Calculated properties

At the DFT-r2SCAN level, Sr2HfTiO6 in P4/mbm shows a conventional cell volume (20 atoms) of 255.2 Å³ and a volume per atom of 12.76 Å³.
At the SevenNet-l3i5 (machine-learned potential) level, ZrV3Si8 in C222 shows a volume of the unit cell (24 atoms) of 329.9 Å³.
At the optB88-vdW level, TiNiGeV in Pmn21 shows a volume of the conventional unit cell of 111.1 Å³, a number of atoms in the cell of 8 and a volume per atom of 13.89 Å³.
According to DFT-PBEsol, Ca2Pd2In in C2/c has a unit cell volume of 446.7 Å³ and a number of formula units Z of 4.
At the SevenNet-0 (machine-learned potential) level, Hf2N in Pnnm shows a volume of the unit cell of 92.14 Å³ and a number of formula units Z of 2.
At the AM05 level, Hg2Cd2Se2TeS in P1 shows a unit cell volume of 235.3 Å³ and a number of formula units Z of 1.
According to DFT-PBEsol, SrNb2O6 in C2/m has a cell volume of 261.7 Å³, a number of formula units Z of 2 and a volume per atom of 14.54 Å³.
At the DFT-PBE level, Eu7O7Br4 in R3m shows a cell volume (hexagonal axes) of 1181 Å³ and a number of atoms in the cell of 54.